Computed values

Mn2Pt3Al in P4mm by LDA (remark: doubtful: it includes the strain energy of another functional's geometry) → formation enthalpy -0.27 eV per atom
PtFe2 in Fm-3m by MACE-MPA-0 (machine-learned potential) → formation enthalpy 0.34 eV per atom
BaAg2AuZn in I4mm by MS-B86bl (remark: doubtful: it includes the strain energy of another functional's geometry) → formation enthalpy -0.31 eV per atom
MgBe7S8 in C2 by r2SCAN → formation enthalpy -1.24 eV per atom
Mn₂Bi in P4/nmm by r2SCAN (remark: not the ground state; doubtful) → formation enthalpy 0.06 eV per atom
Cu₅RuBr₁₂ in C2/m by r2SCAN+U+rVV10 → formation enthalpy -0.44 eV per atom
Cu₃TaS₂Te₂ in Cmm2 by r2SCAN → formation enthalpy -0.53 eV per atom
ordered HfS₁.₂₅Te₀.₇₅ in Pm by r2SCAN+D3(BJ) → formation enthalpy -1.54 eV per atom
RbSiSe3 in P-1 by r2SCAN+rVV10 → formation enthalpy -0.84 eV per atom
ThPdSn in F-43m by r2SCAN → formation enthalpy -0.95 eV per atom
IrAgNi₂Al₄ in I4mm by PBEsol → formation enthalpy -0.53 eV per atom
Cs₇Np₃O₆Cl₁₂ in I4̄3d by r2SCAN+U → formation enthalpy -2.43 eV per atom
MoNi₃ in Pmmn by PBEsol → formation enthalpy -0.12 eV per atom
Sr₂CuAu₃Zn₄ in P4̄m2 by r2SCAN → formation enthalpy -0.46 eV per atom
ordered NiGe₀.₅Si₀.₅ in P2₁/m by SevenNet-l3i5 (machine-learned potential) → formation enthalpy -0.41 eV per atom
Sr₂Au in Fm3̄m by r2SCAN → formation enthalpy -0.53 eV per atom
MgIn₂SiO₆ in R3̄ by RPA@r2SCAN → formation enthalpy -2.35 eV per atom
RbDy(SO4)2 in Pnna by r2SCAN → formation enthalpy -2.29 eV per atom
Zr₂NbTe₄ in C2/m by r2SCAN+rVV10 → formation enthalpy -0.86 eV per atom
K3SrF5 in Cmc21 by r2SCAN → formation enthalpy -3.34 eV per atom
In₂Cr₃O₁₂ in P2₁/c by r2SCAN → formation enthalpy -1.79 eV per atom
Tl₂Pb₂Se₃ in C2/m by r2SCAN+SOC (remark: doubtful: it includes the strain energy of another functional's geometry) → formation enthalpy -0.47 eV per atom
NaUNpS₄ in Imma by r2SCAN+rVV10 → formation enthalpy -1.80 eV per atom
Y2CS in R3m by r2SCAN → formation enthalpy -1.45 eV per atom
Cu₂InAlTe₄ in I4̄ by r2SCAN+rVV10 → formation enthalpy -0.36 eV per atom
Zr11Sn in P63/mmc, no spin by r2SCAN → formation enthalpy -0.11 eV per atom
Hf₄SiC₅ in R3m by r2SCAN+rVV10 → formation enthalpy 0.16 eV per atom
Sc4CTe2Se in P2/m by r2SCAN → formation enthalpy -1.31 eV per atom
Sc₃Co₅B₂ in P4/mbm by r2SCAN → formation enthalpy -0.41 eV per atom
C₆H₉N₁₅O₄ in P1̄ by r2SCAN+rVV10 → formation enthalpy -0.03 eV per atom
HfZrTiSiS₈ in I4̄ by PBEsol → formation enthalpy -1.16 eV per atom
CaSnV₂O₈ in C2/m by r2SCAN → formation enthalpy -2.58 eV per atom